{"compound": "cubic double perovskite barium magnesium rhenium oxide(100)", "system": "a half layer of Ba termination above O", "method": "DFT (r2SCAN)", "direction-averaged surface stress (tensile positive) [N/m]": 1.7}
{"compound": "TaMnNi4", "space_group": "F-43m, no. 216", "method": "DFT (r2SCAN)", "saturation magnetic polarisation J_s [T]": 0.73, "Fermi-level spin polarization [%]": -9}
{"compound": "CaLaON", "space_group": "Pbcm", "method": "r2SCAN shifted to the HSE06 gap", "theoretical onset–gap separation (E_onset − E_gap) [eV]": 0.42, "direct absorption onset at α = 10 μm⁻¹ [eV]": 3.18, "direct absorption coefficient at 589 nm [per μm]": 0.055, "photovoltaic efficiency limit of a 0.5 μm film from direct optical transitions [%]": 12.3}
{"compound": "Sr2NiUO6", "space_group": "P2_1/c, no. 14", "method": "r2SCAN+U shifted to the HSE06 gap", "refractive index (589 nm, 11° from c)": 2.11, "refractive index n_b at 589 nm": 2.11, "principal refractive index at 589 nm (24° from a)": 2.13}
{"compound": "ScNi2RhB", "space_group": "P4/mmm", "method": "DFT (r2SCAN)", "remark": "metallic, and in good metals electrons carry most of the heat", "bulk modulus divided by modulus of rigidity": 5.03, "longitudinal sound velocity [km s⁻¹]": 5.64, "sound velocity v_T (shear mode) [km s⁻¹]": 2.24, "Debye velocity [km s⁻¹]": 2.53, "characteristic Debye temperature Θ [K]": 326, "amorphous limit of the lattice thermal conductivity [W/m·K]": 1.1}
{"compound": "CaSn4Te5", "space_group": "I4/mmm, no. 139", "method": "r2SCAN+rVV10", "cell volume per atom [Å³ per atom]": 31.9}
{"compound": "GdBiO3", "space_group": "R-3, no. 148", "method": "DFT (r2SCAN)", "bulk modulus divided by modulus of rigidity": 2.06, "longitudinal sound velocity [km s⁻¹]": 3.77, "sound velocity v_T (shear mode) [km s⁻¹]": 2.05, "Debye velocity [km s⁻¹]": 2.29, "characteristic Debye temperature Θ [K]": 271, "amorphous limit of the lattice thermal conductivity [W/m·K]": 0.69}
{"compound": "La4Sn2O", "space_group": "I4/mmm, no. 139", "method": "DFT (r2SCAN)", "plasma frequency ω_p [eV]": 2.14, "Fermi velocity v_F (rms) [×10⁵ m/s]": 3.49, "ρλ [×10⁻¹⁶ Ω m²]": 39.3, "ħω_p,min [eV]": 1.95, "maximum plasma frequency [eV]": 2.23, "ρλ along the most favorable axis [×10⁻¹⁶ Ω m²]": 38.0}
{"compound": "YbMgNiH4", "space_group": "P2_13, no. 198", "method": "DFT (r2SCAN)", "maximum phonon frequency [cm-1]": 1611, "arithmetic mean of the phonon frequencies [cm-1]": 642, "Θ_D from the first moment of the phonon DOS [K]": 1231, "largest frequency gap in the phonon band structure [cm-1]": 600, "ZPE [meV/atom]": 119.4, "specific heat at constant volume at 298 K [J/(g K)]": 0.375}
{"compound": "LiBe2PH2", "space_group": "P2_1/m, no. 11", "method": "hybrid DFT (HSE06)", "theoretical direct band gap [eV]": 4.22, "theoretical electronic band gap E_g with SOC included [eV]": 3.80}
{"compound": "ZnGa2O4 (111) (Fd-3m) on an InGaO3 (0001) (P6_3/mmc) substrate", "method": "r2SCAN+rVV10 with HSE06 band edges", "band offset VBM(ZnGa2O4) − VBM(InGaO3) [eV]": 0.69, "band offset CBM(ZnGa2O4) − CBM(InGaO3) [eV]": 1.81}
{"compound": "Pm-3m FeNi3(100) on Pm-3n Nb3Pt(100)", "method": "r2SCAN+rVV10", "work of interfacial separation [J/m2]": 5.02, "shortest distance across the interface [angstrom]": 2.48, "ΔΦ (FeNi3 relative to Nb3Pt) [eV]": 0.230}